Calculated properties

Ru₂HoSi₂ in I4/mmm, no. 139, (100)-oriented surface, 4.1 Å film
functional: PBEsol+DMFT
γ: 14.820 mJ/(mol K²)

ZrHf₂Si₂ in Pmc2₁, no. 26
functional: a learned potential, quasi-harmonic to first order, at constant pressure, on a structure that the potential relaxed and DFT didn't
molar heat capacity C_p at 300 K using a machine-learning force field: 114.0 J/(mol K)